- Heusler CuAuZn2 (Fm-3m, No. 225): r2SCAN states at the Fermi level 0.23 per eV per atom